Calculated properties

* ZrTi2Ni3PdAs4 (space group Pm): r2SCAN Zr-4d N(EF) per eV per Zr atom 0.23, Ti-3d N(EF) per eV per Ti atom 0.39, Ni-3d N(EF) per eV per Ni atom 0.18, Pd-4d N(EF) per eV per Pd atom 0.076, As-4s N(EF) per eV per As atom 0.004, As-4p N(EF) per eV per As atom 0.064